Computed values

We ran DFT-r2SCAN on Er2AlSi2 (space group Immm) and found that its mean Bader charge (Er) is 1.43 e, its mean Bader charge (Al) is 0.81 e and its mean Bader charge (Si) is -1.83 e.